At the GAM level, CaPdAl6 in No. 123 (remark: doubtful: it relaxed to a cell whose proportions differ from the given one's by over 8%) shows a unit cell volume of 146.5 Å³ and a number of formula units Z of 1.
According to DFT-HSE06, CaZn2N2 in No. 164 has a unit cell volume (5 atoms) of 61.65 Å³.
According to DFT-PBE, Ta3Nb3Sb2 in No. 25 has a unit cell volume of 148.5 Å³ and a number of formula units Z of 1.
According to PET-OMAD-S+D3(BJ) (machine-learned potential), Al4S3Se3 in No. 10 has a unit cell volume of 187.4 Å³ and a number of formula units Z of 1.
According to DFT-HSE06, Ca4Sn2SeS7 in Pm has a unit cell volume (14 atoms) of 325.1 Å³ and a volume per atom of 23.22 Å³.
At the vdW-DF2 level, rhombohedral LaAlO3 in No. 167 shows a unit cell volume (hexagonal axes, Z = 6) of 350.4 Å³.
According to DFT-PBEsol, AgPdSn2 in P-3m1 has a unit cell volume of 83.94 Å³ and a number of formula units Z of 1.
According to DFT-r2SCAN, Gd4Ni13C4 in No. 65 has a unit cell volume (Z = 2) of 539.3 Å³.